DFT results

We ran TASK on cubic double perovskite strontium aluminum tantalate and found that its onset of strong absorption (10 per μm) is 5.441 eV, its reflectance at 589 nm is 10.44 %, its refractive index at 589 nm is 1.955, its extinction coefficient at 589 nm is 0.000, its refractive index at 193 nm is 2.019 and its extinction coefficient at 193 nm is 1.474.
We ran PBEsol on magnesium zirconium titanium oxide (Mg₂ZrTiO₆) (R3) and found that its onset of strong absorption (10 per μm) is 3.790 eV, its reflectance at 589 nm is 16.33 %, its refractive index at 589 nm is 2.356, its extinction coefficient at 589 nm is 0.000, its refractive index at 193 nm is 2.108 and its extinction coefficient at 193 nm is 1.170.